DFT results

[r2SCAN+rVV10] WSn2O5(110) (P21/c, no. 14), top layer SnO, then O, half a plane of Sn2O2 and SnWO, from the bulk band edges: surface electron affinity = 3.69 eV
[r2SCAN+rVV10] Cu2BaSiTe4 (Cc, no. 9): volume = 29.7 Å³ per atom
[r2SCAN+rVV10] K2Se3 (Cmc21), at 300 K: median free path (heat carriers) = 12 nm, median speed (heat carriers) = 1.7 km/s, median lifetime (heat carriers) = 6.2 ps
[r2SCAN with spin–orbit coupling] calcium metaniobate (Pbam, no. 55), free holes: Seebeck coefficient at 300 K (doping 1e+18 per cm³) = 663 μV/K, Seebeck coefficient at 300 K (doping 1e+19 per cm³) = 465 μV/K, Seebeck coefficient at 300 K (doping 1e+20 per cm³) = 270 μV/K, Seebeck coefficient at 300 K (doping 1e+21 per cm³) = 98 μV/K
[revPBE] skutterudite cobalt triarsenide: bulk modulus = 108 GPa [experimental value: bulk modulus 101 GPa (skutterudite)]
[HSE06 with spin–orbit coupling] Sr-åkermanite (strontium magnesium disilicate), free holes: highest power factor over relaxation time (300 K) = 19 ×10¹⁰ W/(m K² s), highest power factor over relaxation time (600 K) = 26 ×10¹⁰ W/(m K² s), highest power factor over relaxation time (900 K) = 27 ×10¹⁰ W/(m K² s)
[DFT-r2SCAN] LiDyP4O12 (C2/c): mean phonon frequency (Li) = 391 cm-1, mean phonon frequency (Dy) = 129 cm-1, mean phonon frequency (P) = 646 cm-1, mean phonon frequency (O) = 537 cm-1
[r2SCAN+rVV10] C18H18AuN6NaO2S6 (P-1): hole density of states mass = 4.8 m_e, effective density of valence states at 300 K = 2.6e+20 per cm³, distance to the next valence band = 0.38 eV
[r2SCAN+rVV10] C12H14O4S3 (P-1, no. 2): distance to the next valence band = 0.20 eV
[MS-PBEl] SnInAgZr (Pmmm, no. 47): density of states within about 0.4 eV of the Fermi level = 0.383 states/eV per atom
[r2SCAN+U] LiFeCr4O8 (F-43m): highest phonon frequency = 696 cm-1, highest longitudinal phonon frequency at gamma = 686 cm-1, mean phonon frequency = 417 cm-1, Debye temperature of the mean phonon frequency = 800 K, widest phonon gap = 35 cm-1, zero point energy = 77.6 meV/atom
[r2SCAN+rVV10] Ba2TeI2 (P-3m1): mean Bader basin volume (Ba) = 29.8 Å³, mean Bader basin volume (Te) = 57.5 Å³, mean Bader basin volume (I) = 57.5 Å³
[DFT-HSE06] Mg2RuF6 (P42/mnm): calculated band gap = 4.01 eV
[r2SCAN+rVV10] ZrW2 (110) (Fd-3m) deposited on Al2O3 (100) (C2/m) (remark: this method failed a lab check: work of separation): work of separation = 1.09 J/m²
[DFT-r2SCAN] Zn5MgCa6 (Cmmm, no. 65): elastic constant (C11) = 70.0 GPa, elastic constant (C12) = 8.5 GPa, elastic constant (C13) = 25.6 GPa, elastic constant (C22) = 69.6 GPa, elastic constant (C23) = 23.8 GPa, elastic constant (C33) = 51.7 GPa
[r2SCAN+rVV10] ZnTmCsTe3 (Cmcm, no. 63), electron trapped by its own lattice distortion (remark: no self-trapped carrier was found): trapping energy = 0.00 eV
[DFT-PBEsol] RuTa (P4/nmm, no. 129): density of states within about 0.2 eV of the Fermi level = 0.888 states/eV per atom, mean Fermi velocity = 3.161 10⁵ m/s, Drude plasma energy (mean over directions) = 4.809 eV, Drude plasma energy (in the basal plane) = 5.300 eV, Drude plasma energy (along c) = 3.636 eV, resistivity times mean free path, ρλ (mean over directions) = 9.563 10⁻¹⁶ Ω m²
[r2SCAN with spin–orbit coupling] BiBa4SbO (I4mm, no. 107), free holes (remark: The undoped crystal's own electrons and holes change the coefficient by 10 μV/K or more up to 10¹⁹ per cm³ at 900 K, and the second set's often at heavier doping and lower temperature too. Those values hang on the gap, and on giving electrons and holes the same relaxation time. r2SCAN usually makes a gap too narrow. HSE06 gives these bands a gap of 0.70 eV): Seebeck coefficient at 300 K (doping 1e+18 per cm³) = 354 μV/K, Seebeck coefficient at 300 K (doping 1e+19 per cm³) = 173 μV/K, Seebeck coefficient at 300 K (doping 1e+20 per cm³) = 55 μV/K, Seebeck coefficient at 300 K (doping 1e+21 per cm³) = 27 μV/K
[DFT-r2SCAN] Hg12Sb (Im-3, no. 204): density = 12.39 g/cm³, cohesive energy = 0.54 eV/atom, states at Fermi level = 0.48 per eV per atom
[DFT (LDA)] Ru2CoAl3 (P4/mmm), (101) surface, 13.9 Å film: work function = 4.39 eV
[DFT-r2SCAN] K6XeO8 (P-1, no. 2): energy of formation = -0.90 eV per atom
[DFT-r2SCAN] RuCa3O6 (P21/c, no. 14): states at the Fermi level per eV per atom of its element (Ca 3d) = 0.046, states at the Fermi level per eV per atom of its element (Ru 4d) = 1.44, states at the Fermi level per eV per atom of its element (O 2p) = 0.35
[r2SCAN+U] CrMgBiO5 (P21/c, no. 14): electron mass (along b) = 3.7 m_e, electron mass (at 4° from a) = 9.8 m_e, electron mass (at 4° from the normal to the ab plane) = 25 m_e
[DFT-r2SCAN] Au2Ag4Sr (Cmmm, no. 65): colour CIELAB (L*) = 88, colour CIELAB (a*) = -3, colour CIELAB (b*) = 7, colour CIELAB (C*) = 7
[r2SCAN with HSE06 band edges] MgP2 (P43212, no. 96), substitutional Si impurity at the P site, 8b site (0.2, 0.72, 0.44): unpaired electrons (charge +1) = 0.00, unpaired electrons (charge 0) = 1, unpaired electrons (charge -1) = 0.00
[DFT-r2SCAN] ordered Ba0.5Sr0.5Rh2Sn (P-6m2, no. 187): plasma frequency = 3.96 eV, rms Fermi velocity = 4.94 ×10⁵ m/s, resistivity times mean free path = 17.0 ×10⁻¹⁶ Ω m², lowest plasma frequency = 1.58 eV, highest plasma frequency = 4.71 eV, resistivity times mean free path along best axis = 12.4 ×10⁻¹⁶ Ω m²
[DD-r2SCANH] PaHoO4 (I41/amd, no. 141) (remark: 4f levels left out): calculated band gap = 5.02 eV
[DD-r2SCANH] ZnAl2O4 spinel (Fd-3m), +0.5% uniaxial strain along [110]: calculated band gap = 7.47 eV
[PBE0] MnBa2TeO6 (Fm-3m, no. 225), ε_biax = +1.5% in the (001) plane (remark: not the ground state): net moment = 0.50 μB per atom
[DFT-r2SCAN] Al3NiCo2 (P4/mmm, no. 123): energy of formation = -0.58 eV per atom
[r2SCAN+rVV10] PuRb2Br6 (Fm-3m, no. 225): cohesive energy = 3.40 eV/atom, density = 4.74 g/cm³, formation energy with spin-orbit coupling = -1.846 eV/atom
[DFT-r2SCAN] alpha-quartz SiO2 (P3221), C on Si's site next to Sn on Si's site: binding energy (positive if they attract) (C_Si(+1) + Sn_Si(0) → C_Si–Sn_Si(+1)) = 0.57 eV, binding energy (positive if they attract) (C_Si(0) + Sn_Si(0) → C_Si–Sn_Si(0)) = 0.56 eV